Calculated properties

intermetallic VFe₂Ni in No. 123; DFT (PBEsol); transport e-ph coupling strength of minority-spin electrons: 0.54